formula; space group; functional; result
thiospinel CoNi₂S₄; Fd3̄m; DFT-r2SCAN; "average self-force constant of Ni 185 N/m; average self-force constant of Co 166 N/m; average self-force constant of S 151 N/m"
Sm2PtGe2; C2/m; DFT-r2SCAN; volume per atom 21.9 A^3/atom
AlBaSr; I4mm; DFT-r2SCAN; "ratio of absorption cross-section to particle volume for a small sphere suspended in water at wavelengths of 400 to 700 nm 36 μm²/μm³; ratio of absorption cross-section to particle volume for a small sphere suspended in water at wavelengths of 700 to 1350 nm 8.3 μm²/μm³"
Co₆TaZn₅; Cmmm; DFT-r2SCAN; "highest spin moment in any atom-centred sphere 1.31 Bohr magnetons; E(best non-AM order) − E(best AM order) -36 meV per magnetic atom"